Formula; Symmetry; Case; Method; Result
CuPt-ordered In2AsP; R3m; (11-20) facet, top layer In2AsP, then In2AsP, from the bulk band edges; HSE06; surface IP 5.30 eV
HfS2Br2; C2/m; two-dimensional structure, 1L; r2SCAN+D3(BJ); surface IP 6.34 eV
Ca6Ni5O15; P2_1; (010) facet, top layer Ca2O, then CaO, from the bulk band edges; r2SCAN+U; surface IP 4.31 eV
La6OsI10; P-1; (001) facet, top layer I, then I and I, from the bulk band edges; r2SCAN+rVV10; surface IP 4.05 eV
RhNbO4; P2/c; (010) facet, thickness t = 11.4 Å; PBEsol; surface IP 6.33 eV
BeZnS2; -; slab cut parallel to the (010) plane, approximately 12 Å in thickness, {10-10}-oriented with respect to the parent hexagonal axes; MS-PBEl; IP 6.05 eV
Ba2SiS4; Pnma; (001) surface, ending in Ba over 2 S, BaS2, Si, Si and BaS, from the bulk band edges; HSE06; surface IP 5.12 eV
KNiPO4·H2O; Pmn2_1; (110) facet, top layer H, then O and O, from the bulk band edges; HSE06; surface IP 6.33 eV